crystal & symmetry & functional & result \\
\hline
LaYPd5Ge2 & P4/mmm & DFT (r2SCAN) & stiffness matrix element C11 152 GPa; stiffness matrix element C12 92.3 GPa; stiffness matrix element C13 104 GPa; stiffness matrix element C33 175 GPa; stiffness matrix element C44 47.4 GPa; stiffness matrix element C66 36.7 GPa \\
Cu2 O2 Tl1 & #74 & DFT (r2SCAN) & stiffness matrix element C11 122 GPa; stiffness matrix element C12 26.0 GPa; stiffness matrix element C13 62.4 GPa; stiffness matrix element C22 81.0 GPa; stiffness matrix element C23 47.0 GPa; stiffness matrix element C33 100 GPa \\
Ba1 Ga2 Mg4 & #65 & DFT (r2SCAN) & stiffness matrix element C11 79.8 GPa; stiffness matrix element C12 29.5 GPa; stiffness matrix element C13 15.5 GPa; stiffness matrix element C22 53.2 GPa; stiffness matrix element C23 30.1 GPa; stiffness matrix element C33 79.1 GPa \\
Ag2 Al5 Ba1 & #71 & DFT (r2SCAN) & stiffness matrix element C11 128 GPa; stiffness matrix element C12 46.8 GPa; stiffness matrix element C13 32.6 GPa; stiffness matrix element C22 138 GPa; stiffness matrix element C23 37.4 GPa; stiffness matrix element C33 141 GPa \\
Al1 Rh3 Sc4 & #123 & DFT (r2SCAN) & stiffness matrix element C11 194 GPa; stiffness matrix element C12 82.9 GPa; stiffness matrix element C13 109 GPa; stiffness matrix element C33 152 GPa; stiffness matrix element C44 65.4 GPa; stiffness matrix element C66 41.4 GPa \\
Ag3 Bi1 Se6 Y2 & #12 & DFT (r2SCAN) & stiffness matrix element C11 76.4 GPa; stiffness matrix element C12 45.9 GPa; stiffness matrix element C13 57.5 GPa; stiffness matrix element C22 107 GPa; stiffness matrix element C23 45.5 GPa; stiffness matrix element C33 78.8 GPa \\
Ag2 C2 O6 Zn1 & #148 & DFT (r2SCAN) & stiffness matrix element C11 171 GPa; stiffness matrix element C12 87.2 GPa; stiffness matrix element C13 78.3 GPa; stiffness matrix element C33 102 GPa; stiffness matrix element C44 10.1 GPa; stiffness matrix element C14 -7.8 GPa \\
Ba2 Ge1 S5 Y1 & #36 & r2SCAN+rVV10 & stiffness matrix element C44 18.8 GPa; stiffness matrix element C55 33.5 GPa; stiffness matrix element C66 30.6 GPa \\
Rh2 S3 & #60 & DFT (r2SCAN) & stiffness matrix element C44 119 GPa; stiffness matrix element C55 68.1 GPa; stiffness matrix element C66 77.8 GPa \\
Ag1 Fe1 O7 P2 & #14 & r2SCAN+U & stiffness matrix element C46 -5.9 GPa \\
RhPd2Cu9 & P4/mmm & DFT (r2SCAN) & stiffness matrix element C11 207 GPa; stiffness matrix element C12 161 GPa; stiffness matrix element C13 157 GPa; stiffness matrix element C33 210 GPa; stiffness matrix element C44 78.9 GPa; stiffness matrix element C66 84.4 GPa \\
Cu2 F6 Ni1 & #12 & r2SCAN+U & stiffness matrix element C46 3.6 GPa \\